crystal & symmetry & functional & result & measured \\
\hline
Ti2ZnN & Cmcm & r2SCAN & modulus of rigidity (G) 111 GPa; tensile modulus 272 GPa & - \\
monoclinic zirconium molybdate & C2/c, #15 & r2SCAN & modulus of rigidity (G) 45.8 GPa; tensile modulus 120 GPa; ν 0.31; density 4.75 g/cm3; K 95.0 GPa; elastic anisotropy (universal index) 1.5 & density = 4.771 g/cm³ (monoclinic, powder, X-ray density, X-ray diffraction); ZrMo2O8 (ε): bulk modulus = 74 GPa \\